First-principles data

Crystal; Space group; Method; Volume of the conventional unit cell (14 atoms) [Å³]
FeAg₂I₄; I-42m; r2SCAN+U+rVV10; 499.5